DFT-r2SCAN run on orthorhombic InZn2Ir2NiZr3 (No. 38) finished: unit cell volume = 309.4 Å³, number of atoms in the cell = 18
DFT-HSE06 run on tetragonal Cu2LaO4 (No. 88) finished: unit cell volume = 336.9 Å³, number of formula units Z = 4
DFT-PBE run on Ac2MgTl (Fm-3m) finished: unit cell volume (16 atoms) = 562.6 Å³
DFT-HSE06 run on MgZn2N2 (P-3m1) finished: unit cell volume = 54.65 Å³, number of formula units Z = 1, volume per atom = 10.93 Å³
DFT-PBEsol run on chalcopyrite AlCuS2 finished: volume of the conventional unit cell (Z = 4) = 289.2 Å³
r²SCAN+rVV10 run on trigonal BeB2C4N2 (No. 164) finished: unit cell volume = 52.65 Å³, number of formula units Z = 1
DFT-r2SCAN run on orthorhombic PaSi (No. 63) finished: volume of the unit cell = 170.4 Å³, number of atoms in the cell = 8
DFT-PBEsol run on tetragonal Al4CuAg3 (No. 123) finished: unit-cell volume (8 atoms) = 123.5 Å³
PET-OMAD-S (machine-learned potential) run on Mo3Al4 (I4/mmm) finished: unit cell volume = 209.9 Å³, number of formula units Z = 2
DFT-PBEsol run on orthorhombic AlCu6Li (No. 38) finished: unit-cell volume = 188.1 Å³, number of formula units Z = 2
r²SCANh run on Cd8Sn4Ge3SiP16 (I-4) finished: volume of the unit cell = 1514 Å³, number of atoms in the cell = 64, volume per atom = 23.65 Å³
r²SCAN+U run on LiVOF3 (P21) finished: volume of the unit cell = 139.2 Å³, number of formula units Z = 2
PBE+D3 run on hexagonal GaInS2 (No. 187) finished: cell volume (8 atoms) = 194.1 Å³
DFT-PBE run on zinc-blende CdTe (No. 216) finished: unit cell volume (Z = 4) = 294.3 Å³
r²SCAN+rVV10 run on MgCd2As2 (P-3m1) finished: conventional cell volume = 109.9 Å³, number of formula units Z = 1, volume per atom = 21.98 Å³
DFT-r2SCAN run on trigonal Al2CuSiBS7 (No. 144) finished: unit cell volume (Z = 3) = 757.4 Å³
DFT-r2SCAN run on trigonal ZrLi2F6 finished: volume of the unit cell = 97.82 Å³, number of atoms in the cell = 9
optB88-vdW run on trigonal Pt2ZrSe3Te3 (No. 156) finished: conventional cell volume (Z = 1) = 232.2 Å³
DFT-PBEsol run on RbMg4P2As (P4/mmm) finished: cell volume = 196.9 Å³, number of atoms in the cell = 8, volume per atom = 24.61 Å³
DFT-r2SCAN run on Sr2SnS3Se (Ama2) finished: unit cell volume (Z = 4) = 794.9 Å³
DFT-r2SCAN run on tetragonal TiCeGe (No. 139) finished: cell volume V (12 atoms) = 274.8 Å³, volume per atom = 22.90 Å³
DFT-r2SCAN run on cubic MnSe (No. 215) finished: volume of the unit cell = 225.1 Å³, number of formula units Z = 4
r²SCAN+U+rVV10 run on orthorhombic C3H8MnN2O6 (No. 33) finished: unit cell volume = 795.2 Å³, number of formula units Z = 4
PET-OMat-S (machine-learned potential) run on tetragonal PtCo3 (No. 139) finished: volume of the conventional unit cell = 184.7 Å³, number of formula units Z = 4